Compound  Space group  Method  Remark  Result
cerium nitride (CeN)  Fm3̄m, cubic  rev-vdW-DF2  -  unit-cell volume (8 atoms) 127.5 Å³
TiNi₂Pb  Fm3̄m, cubic  LDA  -  unit-cell volume 221.3 Å³; number of formula units Z 4
GeSi3C  R-3m  PET-OMat-S (machine-learned potential)  -  unit-cell volume (hexagonal axes) 521.7 Å³; number of formula units Z 6
PbSnTe₂  P4/mmm, tetragonal  PBEsol  -  unit-cell volume 128.5 Å³; number of formula units Z 1
Bi₂Se₃O₁₀  C2/c, monoclinic  PBE  -  unit-cell volume 960.3 Å³; number of formula units Z 4
CaGe  Cmcm, orthorhombic  r2SCAN  -  unit-cell volume (8 atoms) 197.0 Å³; volume per atom 24.63 Å³
RuPt₃  Pm3̄m, cubic  BEEF-vdW  -  unit-cell volume 61.58 Å³; number of formula units Z 1
Zr₂AlSi₂  Immm, orthorhombic  r2SCAN  -  unit-cell volume 171.6 Å³; number of formula units Z 2
TlCuZrS₃  Cmcm, orthorhombic  HSE06  -  unit-cell volume (Z = 4) 525.6 Å³
tungsten tetrachloride (WCl₄)  C2/m, monoclinic  HSE06  -  unit-cell volume (Z = 4) 572.8 Å³
BeSiSb₂  I4̄2d, tetragonal  HISS+SOC  -  unit-cell volume (16 atoms) 385.6 Å³
Y4HfZrZn6  C2/m  PBEsol  -  unit-cell volume 485.6 Å³; number of formula units Z 2
anti-CdI2-type tantalum hemicarbide  -  r2SCAN  -  unit-cell volume 41.40 Å³; number of formula units Z 1
YCuO2  C2/m  PBEsol  -  unit-cell volume 120.4 Å³; number of formula units Z 2; volume per atom 15.05 Å³
LaRhPoO₆  P312, trigonal  PET-MAD-S 1.6 (machine-learned potential)  -  unit-cell volume (9 atoms) 130.4 Å³
Li₂CdGeO₄  I4̄2m, tetragonal  r2SCAN  -  unit-cell volume (16 atoms) 182.1 Å³
MoSn₃S₇Te  P3m1, trigonal  vdW-DF3-opt2  -  unit-cell volume (Z = 1) 270.7 Å³; volume per atom 22.56 Å³
AuCuSn₈  C222, orthorhombic  PBE+D3(BJ)  -  unit-cell volume 498.4 Å³; number of formula units Z 2
Hg2SeTe  I212121  MACE-MPA-0 (machine-learned potential)  -  unit-cell volume 1089 Å³; number of atoms in the cell 32
Sr₂NiPtIn₄  Amm2, orthorhombic  r2SCAN  -  unit-cell volume (16 atoms) 385.3 Å³
Ba₂IrPtS₆  Fm3̄m, cubic  r2SCAN  -  unit-cell volume (40 atoms) 890.0 Å³
AgSbS2  R-3m  PBE  -  unit-cell volume (hexagonal axes) 258.3 Å³; number of atoms in the cell 12; volume per atom 21.53 Å³
TaV  Cmmm, orthorhombic  vdW-DF-cx  -  unit-cell volume 62.51 Å³; number of formula units Z 2
MnHfTe₄  P2/m, monoclinic  r²SCAN+rVV10  -  unit-cell volume 173.5 Å³; number of formula units Z 1; volume per atom 28.92 Å³
KZnHgAlS4  C2  PET-MAD-S 1.6 (machine-learned potential)  -  unit-cell volume 380.9 Å³; number of atoms in the cell 16
Ba₈Mo₈O₂₃  P4/mmm, tetragonal  r2SCAN  -  unit-cell volume (Z = 1) 534.3 Å³
TlNb₄O₅F  P4/mmm, tetragonal  r2SCAN  -  unit-cell volume 147.9 Å³; number of atoms in the cell 11; volume per atom 13.45 Å³
Na₂HgBr₃Cl  Amm2, orthorhombic  r2SCAN  -  unit-cell volume (Z = 2) 402.6 Å³; volume per atom 28.76 Å³
chalcopyrite zinc silicon phosphide  -  r²SCAN+SOC  -  unit-cell volume (16 atoms) 302.6 Å³
SnO2  P63/mmc  PBEsol  -  unit-cell volume (12 atoms) 343.4 Å³
InAl₅P₆  R3, rhombohedral  GFN1-xTB (tight binding)  -  unit-cell volume (hexagonal axes) 802.8 Å³; number of atoms in the cell 36; volume per atom 22.30 Å³
Mn₂CoIn  P4mm, tetragonal  PBEsol  doubtful  unit-cell volume 52.23 Å³; number of formula units Z 1; volume per atom 13.06 Å³